Computed values

With r2SCAN meta-GGA, we obtain for Sr2ScTaO6 (space group P21/c) a highest phonon frequency of 832 cm-1, a mean phonon frequency of 315 cm-1, a Debye temperature of the mean phonon frequency of 604 K, a widest phonon gap of 145 cm-1, a zero point energy of 58.5 meV/atom and an isochoric specific heat at 298 K of 0.404 J/(g K).